Calculated properties

Crystal	Symmetry	Theory	Conventional cell volume (hexagonal axes, Z = 3) [Å³]
GeSb2S2Te2	#160	r2SCAN+rVV10	569.2